First-principles data

Compound, Space group, Theory, Remark, Result
Br₂Cl₄CsOsRb, I-4m2, DFT (LDA), another spin order may be lower, net magnetic moment per formula unit 2.03 μB
Bi2MgTe4, R-3m, vdW-DF-cx, -, magnetic moment 0.00 μB per formula unit
Ga₂Y, P6/mmm, DFT (r2SCAN), -, magnetic moment 0.00 μB per formula unit
As₄GeSi₅, C2/m, DFT (r2SCAN), -, magnetic moment per formula unit 0.00 μB
FeGeNi₂, Fm-3m, hybrid DFT (HSE06), other calculations of this phase find no net moment, net magnetic moment 3.70 μB/formula unit
HfPd₈, I4/mmm, DFT (r2SCAN), -, magnetic moment 0.00 μB per formula unit
thallium(III) fluoride (TlF₃), R-3c, DFT (r2SCAN), -, net moment 0.00 μB/formula unit
Cs₈Ir₃O₈, C2/m, r2SCAN+rVV10, -, magnetic moment 1.00 μB per formula unit